First-principles data

According to DFT-HSE06, Al1 Mo1 Rh2 (space group P4/mmm) has a unit-cell volume (4 atoms) of 54.55 Å³ and a volume per atom of 13.64 Å³.
At the MS2 level, AgCu (space group P4/mmm) shows a unit cell volume (Z = 1) of 28.06 Å³ and a volume per atom of 14.03 Å³.
At the PBE+D3(BJ) level, Al2Se3 (space group P-3m1) shows a unit cell volume (5 atoms) of 106.8 Å³ and a volume per atom of 21.35 Å³.
At the PET-OMAD-S (machine-learned potential) level, Al1 Ga4 P1 Sb4 (space group Imm2) shows a volume of the conventional unit cell of 534.2 Å³ and a number of formula units Z of 2.